Simulation summary

Calculations on MgCd3Te4 (P-43m, No. 215) with r2SCAN-L yield a unit cell volume of 280.0 Å³ and a number of atoms in the cell of 8. Calculations on Mg2AgCl5 (Cmcm) with LDA yield a unit cell volume (Z = 4) of 698.8 Å³.